Simulation summary

With DFT-r2SCAN, we obtain for monoclinic Ba₂Ga₂Sn (space group No. 12) a volume of the conventional unit cell (20 atoms) of 671.8 Å³.
Calculations on monoclinic Cd₂ZnO₃ (space group No. 12) with DFT-PBEsol yield a cell volume V (24 atoms) of 287.1 Å³.
With r²SCANh, we obtain for tetragonal LuAg₈Zn₁₆Ga₇S₃₂ (space group No. 121) a unit cell volume of 2659 Å³, a number of formula units Z of 2 and a volume per atom of 20.77 Å³.
With DFT (LDA), we obtain for orthorhombic MnAu₂In (space group No. 47) a unit cell volume (Z = 1) of 66.52 Å³.
Calculations on rhombohedral Hg₄SSeTe₂ (space group No. 160) with DFT-PBE yield a cell volume (hexagonal axes, 24 atoms) of 786.8 Å³ and a volume per atom of 32.78 Å³.
With DFT-PBE, we obtain for tetragonal Au₂PbGeSe₄ (space group No. 82) a cell volume of 464.9 Å³, a number of atoms in the cell of 16 and a volume per atom of 29.06 Å³.
With BEEF-vdW, we obtain for rhombohedral HfTiGe₂ (space group No. 166) a cell volume (hexagonal axes) of 226.0 Å³ and a number of formula units Z of 3.
Calculations on rhombohedral ordered Mg₀.₅Zn₀.₅Se (space group No. 160) with DFT-PBE yield a volume of the unit cell (hexagonal axes) of 302.6 Å³, a number of atoms in the cell of 12 and a volume per atom of 25.22 Å³.
With r²SCAN+D3(BJ), we obtain for SeO2 (space group Fm-3m) a unit cell volume of 127.3 Å³, a number of atoms in the cell of 12 and a volume per atom of 10.61 Å³.
Calculations on tetragonal RhPd₂Cu₅ (space group No. 139) with DFT-PBEsol yield a cell volume V (16 atoms) of 200.5 Å³.
Calculations on tetragonal Hg₂SSe (space group No. 115) with HSE12 yield a unit cell volume of 219.8 Å³ and a number of formula units Z of 2.
With rVV10, we obtain for CSe (space group Pnma) a volume of the unit cell (Z = 4) of 204.5 Å³.
With rev-vdW-DF2, we obtain for tetragonal CsK₂Br₃ (space group No. 139) a unit cell volume (Z = 2) of 490.7 Å³.
Calculations on monoclinic Sn₂VO₃(BO₃) (space group No. 4) with r²SCAN+rVV10 yield a unit cell volume of 319.0 Å³ and a number of atoms in the cell of 20.
Calculations on Pt2Si (space group Pnma) with PET-OMat-S (machine-learned potential) yield a volume of the unit cell (Z = 4) of 180.0 Å³.
With r²SCAN+D3(BJ), we obtain for trigonal BiTeI (space group No. 156) a volume of the unit cell (3 atoms) of 115.8 Å³ and a volume per atom of 38.60 Å³.
With PBE+U, we obtain for GdNiZn2Al2 (space group Cmcm) a conventional cell volume (24 atoms) of 413.3 Å³.
Calculations on orthorhombic ScRuIrGa (space group No. 47) with DFT-r2SCAN yield a cell volume V of 59.40 Å³ and a number of formula units Z of 1.
Calculations on rhombohedral MgSiO₃ (space group No. 161) with DFT-r2SCAN yield a unit cell volume (hexagonal axes) of 250.6 Å³ and a number of formula units Z of 6.
With r²SCAN+rVV10, we obtain for hexagonal Cs₃Sn₂Br₉ (space group No. 186) a volume of the conventional unit cell (28 atoms) of 1019 Å³.
With DFT-r2SCAN, we obtain for triclinic Cs₃Fe₄S₆ (space group No. 2) a volume of the unit cell of 363.7 Å³ and a number of formula units Z of 1.
With SevenNet-0 (machine-learned potential), we obtain for tetragonal CrMoN₂ (space group No. 123) a cell volume (4 atoms) of 39.29 Å³.
With r²SCAN+U, we obtain for NaMnBO3 (space group C2/c) a cell volume V (Z = 4) of 258.7 Å³.
With DFT-r2SCAN, we obtain for monoclinic MnScN₂ (space group No. 12) a volume of the conventional unit cell (Z = 2) of 82.80 Å³.
Calculations on triclinic C₁₅H₁₅AsMoO₃Si (space group No. 2) with r²SCAN+rVV10 yield a unit cell volume of 773.3 Å³ and a number of atoms in the cell of 72.
Calculations on monoclinic La₂AsSe (space group No. 15) with DFT-r2SCAN yield a unit cell volume of 932.6 Å³, a number of atoms in the cell of 32 and a volume per atom of 29.14 Å³.
With HSE06+D3, we obtain for PtN2O2 (space group R-3m) a conventional cell volume (hexagonal axes) of 206.7 Å³, a number of atoms in the cell of 15 and a volume per atom of 13.78 Å³.
Calculations on Ba2Si (space group Pnma) with DFT-PBE yield a volume of the conventional unit cell of 462.5 Å³, a number of atoms in the cell of 12 and a volume per atom of 38.54 Å³.
Calculations on Sc2Pt2Si (space group C2/c) with DFT-r2SCAN yield a unit cell volume of 347.0 Å³ and a number of formula units Z of 4.
Calculations on Mn3Ge (space group Pm-3m) with PET-OMat-S (machine-learned potential) yield a unit cell volume of 48.88 Å³, a number of atoms in the cell of 4 and a volume per atom of 12.22 Å³.
With DFT (LDA), we obtain for orthorhombic Rb₂Ag₂HfSe₄ (space group No. 21) a unit cell volume (Z = 2) of 490.0 Å³ and a volume per atom of 27.22 Å³.
With DFT-r2SCAN, we obtain for monoclinic Gd₈Nb₇VO₃₂ (space group No. 5) a volume of the unit cell (Z = 2) of 1217 Å³.